Simulation summary

* Sc5Co2IrIn2 (P4/mbm): r²SCAN sizes of spin moments (with spin-orbit coupling, Co) 0.73 μB
* ordered NiZr0.5Ti0.5 (P-1), 4/4 SL: GGA-PBEsol volume 14.8 Å³/atom
* CaAg3Ga2(221) (Cmmm): r²SCAN surface energy 0.89 J/m2
* a-Sb17Te67Se16: r2SCAN+rVV10 (remark: a learned potential made the glass) density 5.657 g/cm³, Young's modulus 19.755 GPa, mean coordination 2.420, mean bond length 2.804 Å, formation energy 0.030 eV/atom
* SbGa3N3As (P3m1): HSE energy of formation 0.11 eV/atom
* SrCu6As2 (P4/mmm): GGA-PBEsol energy of formation -0.27 eV/atom
* Nb2NiGa3 (P6_3/mmc): r²SCAN states at the Fermi level per eV per atom of its element (Nb 4d) 0.52, states at the Fermi level per eV per atom of its element (Ni 3d) 0.41, states at the Fermi level per eV per atom of its element (Ga 4s) 0.007, states at the Fermi level per eV per atom of its element (Ga 4p) 0.085
* K2TeBr4I2 (C2/m), neutral K-site vacancy (VK), 36-atom supercell: r²SCAN calculated widest gap near the Fermi level 2.007 eV, calculated gap between filled and empty levels 0.000 eV